formula	space group	functional	conventional cell volume (Z = 1) [Å³]
TaWC₂	P4/mmm	CHGNet 0.3.0 (machine-learned potential)	43.62